Computed values

MoAs2 [C2/m] | r2SCAN | minimum first-shell distance around Mo: 2.579 Å | longest Mo bond length in the first coordination shell: 3.327 Å